Computed values

[r2SCAN+U and HSE06] Co3FeSe4 (Cm) (remark: signs depend on the cell's orientation): piezo coefficient d15 = -11.9 pC/N, piezo coefficient d24 = 9.0 pC/N, piezo coefficient d31 = -3.2 pC/N, piezo coefficient d32 = 2.7 pC/N, piezo coefficient d33 = -2.6 pC/N
[r²SCAN] LiRb2PO4 (Cmc21, #36) (remark: signs depend on the cell's orientation): piezo coefficient d15 = -2.4 pC/N, piezo coefficient d24 = 0.1 pC/N, piezo coefficient d31 = 0.2 pC/N, piezo coefficient d32 = -1.1 pC/N, piezo coefficient d33 = 1.3 pC/N
[r2SCAN+rVV10 and r2SCAN] Ag3SbSe2S2 (C2, #5) (remark: signs depend on the cell's orientation): piezo coefficient d34 = 1.8 pC/N, piezo coefficient d36 = -7.8 pC/N
[r2SCAN+rVV10 and r2SCAN] ZrS2 (P63mc, #186) (remark: signs depend on the cell's orientation): piezo coefficient d15 = -9.9 pC/N, piezo coefficient d31 = 0.2 pC/N, piezo coefficient d33 = 0.2 pC/N
[r2SCAN+rVV10 and r2SCAN] Ag6TaVS8 (P-4m2) (remark: signs depend on the cell's orientation): piezo coefficient d15 = -7.8 pC/N, piezo coefficient d31 = -4.0 pC/N
[r²SCAN] CuGaSnS4 (I-4) (remark: signs depend on the cell's orientation): piezo coefficient d14 = -3.7 pC/N, piezo coefficient d15 = 3.0 pC/N, piezo coefficient d31 = 2.7 pC/N, piezo coefficient d36 = -8.1 pC/N
[r²SCAN] CuYSeS (P3m1, #156) (remark: signs depend on the cell's orientation): piezo coefficient d15 = -7.1 pC/N, piezo coefficient d22 = 2.0 pC/N, piezo coefficient d31 = -0.5 pC/N, piezo coefficient d33 = 0.2 pC/N
[r2SCAN+rVV10 and r2SCAN] Mo2TeS3 (P3m1, #156) (remark: signs depend on the cell's orientation): piezo coefficient d15 = -3.9 pC/N, piezo coefficient d22 = 0.4 pC/N, piezo coefficient d31 = 0.1 pC/N, piezo coefficient d33 = -5.6 pC/N
[r2SCAN+U and HSE06] ZnCrSF5 (P1) (remark: signs depend on the cell's orientation): piezo coefficient d11 = -2.0 pC/N, piezo coefficient d12 = -1.3 pC/N, piezo coefficient d13 = -1.7 pC/N, piezo coefficient d14 = 3.0 pC/N, piezo coefficient d15 = -1.4 pC/N, piezo coefficient d16 = 7.2 pC/N
[r²SCAN] Ta2MgO6 (Pmn21, #31) (remark: signs depend on the cell's orientation): piezo coefficient d15 = -29.5 pC/N, piezo coefficient d24 = -45.7 pC/N, piezo coefficient d31 = 0.4 pC/N, piezo coefficient d32 = -1.2 pC/N, piezo coefficient d33 = 0.8 pC/N
[r2SCAN+rVV10 and r2SCAN] rhombohedral perovskite CsGeBr3 (remark: signs depend on the cell's orientation): piezo coefficient d15 = -27.7 pC/N, piezo coefficient d22 = 1.3 pC/N, piezo coefficient d31 = -3.2 pC/N, piezo coefficient d33 = -28.7 pC/N
[r2SCAN+rVV10 and r2SCAN] InYBa2Se5 (Cmc21, #36) (remark: signs depend on the cell's orientation): piezo coefficient d15 = 1.5 pC/N, piezo coefficient d24 = 6.2 pC/N, piezo coefficient d31 = -0.9 pC/N, piezo coefficient d32 = 6.0 pC/N, piezo coefficient d33 = -1.4 pC/N
[r2SCAN+rVV10 and r2SCAN] Cd4MgSe5 (R3m, #160) (remark: signs depend on the cell's orientation): piezo coefficient d15 = 4.8 pC/N, piezo coefficient d22 = 4.4 pC/N, piezo coefficient d31 = 3.0 pC/N, piezo coefficient d33 = -6.0 pC/N
[r2SCAN+rVV10 and r2SCAN] KBiP2Se6 (P21) (remark: signs depend on the cell's orientation): piezo coefficient d14 = 6.1 pC/N, piezo coefficient d16 = -34.9 pC/N, piezo coefficient d21 = -11.2 pC/N, piezo coefficient d22 = -68.8 pC/N, piezo coefficient d23 = 36.8 pC/N, piezo coefficient d25 = -3.4 pC/N
[r2SCAN and PBEsol+U] La3AlCrS7 (P21) (remark: signs depend on the cell's orientation): piezo coefficient d34 = 3.4 pC/N, piezo coefficient d36 = -2.0 pC/N
[r2SCAN+rVV10 and r2SCAN] InYSe2 (R3m, #160) (remark: signs depend on the cell's orientation): piezo coefficient d15 = 15.4 pC/N, piezo coefficient d22 = -6.2 pC/N, piezo coefficient d31 = 6.7 pC/N, piezo coefficient d33 = 2.1 pC/N
[r²SCAN] Mg3BaGeN4 (Cm, #8) (remark: signs depend on the cell's orientation): piezo coefficient d11 = -1.0 pC/N, piezo coefficient d12 = 0.2 pC/N, piezo coefficient d13 = 1.4 pC/N, piezo coefficient d15 = -2.9 pC/N, piezo coefficient d24 = -4.7 pC/N, piezo coefficient d26 = -0.3 pC/N
[r²SCAN] Li2O2 (P-62m) (remark: signs depend on the cell's orientation): piezo coefficient d11 = -1.7 pC/N
[r2SCAN+rVV10 and r2SCAN] Al2InAs3 (Cc, #9) (remark: signs depend on the cell's orientation): piezo coefficient d31 = 0.1 pC/N, piezo coefficient d32 = 0.3 pC/N, piezo coefficient d33 = -0.4 pC/N, piezo coefficient d35 = -0.1 pC/N
[r²SCAN] wurtzite-stannite ZnAg2GeS4 (remark: signs depend on the cell's orientation): piezo coefficient d15 = -7.0 pC/N, piezo coefficient d24 = -13.8 pC/N, piezo coefficient d31 = -0.7 pC/N, piezo coefficient d32 = -4.6 pC/N, piezo coefficient d33 = 5.0 pC/N
[r2SCAN+rVV10 and r2SCAN] AlIn4AgTe8 (P-42m, #111) (remark: signs depend on the cell's orientation): piezo coefficient d14 = -8.0 pC/N, piezo coefficient d36 = -8.9 pC/N
[r2SCAN+U and HSE06] SnMn2ZnO6 (R3, #146) (remark: signs depend on the cell's orientation): piezo coefficient d11 = 3.3 pC/N, piezo coefficient d14 = -5.6 pC/N, piezo coefficient d15 = 1.5 pC/N, piezo coefficient d22 = -1.0 pC/N, piezo coefficient d31 = -0.3 pC/N, piezo coefficient d33 = 0.8 pC/N
[r²SCAN] Al2AsP (P-4m2, #115) (remark: signs depend on the cell's orientation): piezo coefficient d15 = -0.6 pC/N, piezo coefficient d31 = -0.3 pC/N
[r²SCAN] Bi2O5S (P1, #1) (remark: signs depend on the cell's orientation): piezo coefficient d11 = -21.2 pC/N, piezo coefficient d12 = -5.4 pC/N, piezo coefficient d13 = 3.2 pC/N, piezo coefficient d14 = -5.8 pC/N, piezo coefficient d15 = 4.1 pC/N, piezo coefficient d16 = 51.7 pC/N
[r²SCAN] Al4Y4O11 (Pm, #6) (remark: signs depend on the cell's orientation): piezo coefficient d31 = -0.5 pC/N, piezo coefficient d32 = -0.1 pC/N, piezo coefficient d33 = 0.5 pC/N, piezo coefficient d35 = -0.5 pC/N
[r²SCAN] CuGeON (Pmc21, #26) (remark: signs depend on the cell's orientation): piezo coefficient d15 = 1.0 pC/N, piezo coefficient d24 = -2.2 pC/N, piezo coefficient d31 = 0.2 pC/N, piezo coefficient d32 = -3.0 pC/N, piezo coefficient d33 = 7.8 pC/N
[r2SCAN+U and HSE06] Mg3FeSi2O8 (Pmc21) (remark: signs depend on the cell's orientation): piezo coefficient d15 = -2.7 pC/N, piezo coefficient d24 = 0.0 pC/N, piezo coefficient d31 = 0.2 pC/N, piezo coefficient d32 = 0.1 pC/N, piezo coefficient d33 = -0.7 pC/N
[r²SCAN] Cd2Si2As3P (C2) (remark: signs depend on the cell's orientation): piezo coefficient d14 = 2.6 pC/N, piezo coefficient d16 = 0.2 pC/N, piezo coefficient d21 = 1.5 pC/N, piezo coefficient d22 = -0.3 pC/N, piezo coefficient d23 = -1.5 pC/N, piezo coefficient d25 = -0.9 pC/N
[r2SCAN+U and HSE06] IrNiSbO6 (P42nm, #102) (remark: signs depend on the cell's orientation): piezo coefficient d15 = -1.4 pC/N, piezo coefficient d31 = -0.2 pC/N, piezo coefficient d33 = 0.5 pC/N